Computed values

Q: What does r²SCAN give for silicon-I?
A: The unit-cell volume is 161.4 Å³ and the number of atoms in the cell is 8.

Task: estimate the r²SCAN result for RaSrEuSbO6 (space group #15).
Answer: unit-cell volume (Z = 4) 609.6 Å³ and volume per atom 15.24 Å³

Q: What does GGA-PBEsol give for strontium nitride (Sr3N2) (space group #12)?
A: The unit-cell volume (Z = 6) is 625.3 Å³ and the volume per atom is 20.84 Å³.

Q: What does r²SCAN give for TaReSi (space group #189)?
A: The unit-cell volume is 132.7 Å³ and the number of atoms in the cell is 9.

Q: What does AM05 give for TaWN2 (space group #36)?
A: The unit-cell volume (Z = 4) is 164.9 Å³.

Q: What does PET-OMat-S (machine-learned potential) give for LaErCu2Si2 (space group #164)?
A: The unit-cell volume (Z = 1) is 117.6 Å³ and the volume per atom is 19.60 Å³.

Q: What does r²SCAN give for PbSi7 (space group #6)?
A: The unit-cell volume (8 atoms) is 176.9 Å³.

Q: What does rVV10 give for 6H-lead iodide?
A: The unit-cell volume is 384.8 Å³ and the number of formula units Z is 3.

Task: estimate the HSEsol result for NaCuTa2S4 (space group #160).
Answer: unit-cell volume (hexagonal axes) 396.0 Å³ and number of formula units Z 3

Task: estimate the RPBE result for silicon carbide (SiC) (space group #187).
Answer: unit-cell volume 18.48 Å³ and number of atoms in the cell 2

Task: estimate the r²SCAN result for SrCd2As2 (space group P-3m1).
Answer: unit-cell volume 129.3 Å³ and number of formula units Z 1

Task: estimate the r²SCAN result for CdGeN2 (space group Pna21).
Answer: unit-cell volume 209.9 Å³, number of atoms in the cell 16 and volume per atom 13.12 Å³

Q: What does GGA-PBEsol give for PtNiSi2 (space group Pmn21)?
A: The unit-cell volume (8 atoms) is 107.5 Å³ and the volume per atom is 13.44 Å³.

Task: estimate the GGA-PBEsol result for Zr3TaN2 (space group #63).
Answer: unit-cell volume 360.3 Å³, number of formula units Z 4 and volume per atom 15.01 Å³

Q: What does r2SCAN+D3(BJ) give for Zr2Ta2CN (space group #10)?
A: The unit-cell volume is 88.96 Å³ and the number of atoms in the cell is 6.

Q: What does r2SCAN+D3(BJ) give for Sn2S3Te (space group Pm)?
A: The unit-cell volume is 153.9 Å³ and the number of formula units Z is 1.

Q: What does GGA-PBE give for SrBi2Nb2O9 (space group Cmc21)?
A: The unit-cell volume is 807.5 Å³, the number of formula units Z is 4 and the volume per atom is 14.42 Å³.

Q: What does r²SCAN give for Zr4Fe2Ga5 (space group P2/m)?
A: The unit-cell volume is 193.5 Å³ and the number of formula units Z is 1.

Q: What does r2SCAN+rVV10 give for Ba2Sb2Te (space group #139)?
A: The unit-cell volume (10 atoms) is 364.3 Å³.

Q: What does r²SCAN give for CaBeSi2Sb4 (space group I-4)?
A: The unit-cell volume is 473.9 Å³ and the number of atoms in the cell is 16.

Task: estimate the r²SCAN result for sodium molybdate (Na2MoO4) (space group #122).
Answer: unit-cell volume (Z = 4) 468.4 Å³ and volume per atom 16.73 Å³

Q: What does PBE+D3(BJ) give for selenium tetrafluoride (SeF4) (space group #19)?
A: The unit-cell volume (20 atoms) is 320.9 Å³.

Task: estimate the GGA-PBEsol result for YTiO3 (space group #167).
Answer: unit-cell volume (hexagonal axes) 340.0 Å³ and number of atoms in the cell 30

Q: What does PET-MAD-S 1.6 (machine-learned potential) give for Ga2Al2SiO8 (space group #12)?
A: The unit-cell volume is 256.8 Å³, the number of formula units Z is 2 and the volume per atom is 9.875 Å³.

Q: What does HSE give for V2MoGe2 (space group P4/mbm)?
A: The unit-cell volume is 141.4 Å³ and the number of atoms in the cell is 10.

Q: What does rigid-ion Morse (force field) give for titanium orthosilicate (TiSiO4) (space group #31)?
A: The unit-cell volume is 112.5 Å³ and the number of atoms in the cell is 12.

Task: estimate the r²SCAN result for Sc6Rh5 (space group #71).
Answer: unit-cell volume 392.5 Å³ and number of formula units Z 2

Task: estimate the GGA-PBEsol result for Cd2Zn2S3Se (space group #156).
Answer: unit-cell volume 181.5 Å³ and number of formula units Z 1

Task: estimate the vdW-DF3-opt2 result for V12PbAs3 (space group #202).
Answer: unit-cell volume (Z = 4) 871.1 Å³

Task: estimate the r²SCAN result for BaRh5Si3 (space group #63).
Answer: unit-cell volume 610.2 Å³ and number of formula units Z 4

Q: What does r²SCAN give for Pb4HgS3Se2 (space group #139)?
A: The unit-cell volume (Z = 2) is 545.5 Å³ and the volume per atom is 27.27 Å³.

Q: What does r²SCAN give for HfZr3Si4O4 (space group I4mm)?
A: The unit-cell volume (24 atoms) is 315.2 Å³.